Computed values

r2SCAN with HSE06 band edges predicts that Ni2Si on InAlAs2(001) (remark: this method failed a lab check: a barrier's change between two contacts on one III–V crystal; this method failed a lab check: a barrier's change between two nitrides or other such compounds on Si or Ge) has an electron barrier height of 0.63 eV and a hole barrier height of 0.73 eV.

r2SCAN with HSE06 band edges gives PdPb2/β-Ga2O3(100) (remark: this method failed its lab check) an electron barrier height of 0.24 eV and a hole barrier height of 3.95 eV.